DFT results

crystal  symmetry  theory  result
AgCuSn$_2$Te$_4$  Fmm2  r2SCAN+rVV10  Ag 4d PDOS at E$_F$ (states/eV/Ag atom) 0.033; Cu 3d PDOS at E$_F$ (states/eV/Cu atom) 0.13; Sn 5s PDOS at E$_F$ (states/eV/Sn atom) 0.11; Sn 5p PDOS at E$_F$ (states/eV/Sn atom) 0.14; Te 5s PDOS at E$_F$ (states/eV/Te atom) 0.015; Te 5p PDOS at E$_F$ (states/eV/Te atom) 0.21
CoTi$_2$O$_2$(PO$_4$)$_2$  P2$_1$/c  r2SCAN+U  normalized volume derivative of the magnetic moment, (V/M)(dM/dV) 0.01; bulk modulus 98.5 GPa